- rhombohedral TiUNa2O6 (R3, no. 146): r2SCAN meta-GGA effective hole mass parallel to the ab plane 3.2 m₀
- tetragonal Ga4Rh (P-42_1c, no. 114): OFR2 theoretical E_gap 0.00 eV
- triclinic TiZr3Sr4O12 (P-1, no. 2): r2SCAN meta-GGA shear modulus G 90.3 GPa, Young modulus 229 GPa, Poisson's ratio 0.27, calculated density 5.35 g cm⁻³, bulk modulus B 165 GPa, universal anisotropy index A^U 0.03
- monoclinic HgNaS (C2/m, no. 12), in the NaHgSe lattice: PET-MAD-S 1.6 (machine-learned potential) bulk modulus 12 GPa
- orthorhombic AcTeCl (Pnma, no. 62): r²SCAN+rVV10 magnitude of CQ(Cl) 5.51 MHz, Cl NQR frequency ν_NQR (highest line) 2.78 MHz
- PbAsF5 (P1): r²SCAN shifted to the HSE06 gap + SOC principal refractive index at 589 nm (33° from a) 1.74, refractive index at 589 nm for light polarized at 29° to b 1.77, refractive index at 32° from [001] at a wavelength of 589 nm 1.82
- hexagonal In3AuPtSc3 (P-6, no. 174): r2SCAN meta-GGA avg. Bader vol. (Sc) 11.4 Å3, avg. Bader vol. (Pt) 26.6 Å3, avg. Bader vol. (Au) 27.2 Å3, avg. Bader vol. (In) 25.8 Å3
- orthorhombic TiCuNaS3 (Pnma, no. 62): r2SCAN meta-GGA 44 component of the elastic stiffness tensor in Voigt notation 35.8 GPa, 55 component of the elastic stiffness tensor in Voigt notation 7.2 GPa, 66 component of the elastic stiffness tensor in Voigt notation 19.4 GPa